1. Yb2LuO2(BO3) (P2/m, No. 10): DFT (r2SCAN) density 8.60 g/cm³, cohesive energy 6.38 eV/atom, states at Fermi level 0.31 per eV per atom
2. tetragonal GeP (I4mm): DFT (r2SCAN) density 4.81 g/cm³, energy above competing phases 102 meV/atom, cohesive energy 3.55 eV/atom, states at Fermi level 0.20 per eV per atom [expt.: density 4.9 g/cm³ (tetragonal high-pressure phase (distorted NaCl), quenched, X-ray density)]
3. MgZnS2 (I-42d, No. 122): r2SCAN+rVV10 density 3.06 g/cm³, energy above competing phases 42 meV/atom, cohesive energy 3.71 eV/atom
4. Hf2PdH2 (I4/mmm, No. 139): DFT (r2SCAN) density 12.40 g/cm³, cohesive energy 4.85 eV/atom, states at Fermi level 0.71 per eV per atom
5. K2NaAlH5 (Pmm2, No. 25): DFT (r2SCAN) density 1.66 g/cm³, energy above competing phases 31 meV/atom, cohesive energy 2.29 eV/atom
6. NiAs-type titanium monoantimonide, NM calculation: DFT (r2SCAN) density 6.39 g/cm³, cohesive energy 4.18 eV/atom, states at Fermi level 0.829 per eV per atom
7. thorium monotelluride (Pm-3m, No. 221): r2SCAN+rVV10 density 10.50 g/cm³, energy above competing phases -93 meV/atom, cohesive energy 5.71 eV/atom, states at Fermi level 0.42 per eV per atom [expt.: density 10.65 g/cm³ (CsCl type, X-ray density)]
8. RhIrTe2 (P-3m1, No. 164): r2SCAN+rVV10 density 11.45 g/cm³, energy above competing phases 205 meV/atom, cohesive energy 4.72 eV/atom, states at Fermi level 0.53 per eV per atom